Calculated properties

According to vdW-DF-cx, lutetium selenide (LuSe2) (Pnma) has a cell volume (24 atoms) of 645.6 Å³.

According to SevenNet-0 (machine-learned potential), Ag4La3SbO4S4 (I4mm) has a cell volume of 598.1 Å³, a number of atoms in the cell of 32 and a volume per atom of 18.69 Å³.